DFT results

* BiZn2VO6 (P-1), Bi on Zn's site, site 2i at 0.28 0.91 0.59: r2SCAN with HSE06 band edges (remark: further charges may be stable) unpaired electrons (charge +3) 0.00, unpaired electrons (charge +2) 1, unpaired electrons (charge +1) 0.00
* Y3Sb2Te (Immm): r2SCAN+rVV10 (remark: metallic, and in good metals electrons carry most of the heat) bulk over shear modulus 1.62, longitudinal sound speed 4.50 km/s, transverse sound speed 2.62 km/s, mean sound speed 2.90 km/s, Debye temperature 280 K, minimum lattice thermal conductivity 0.57 W/(m K)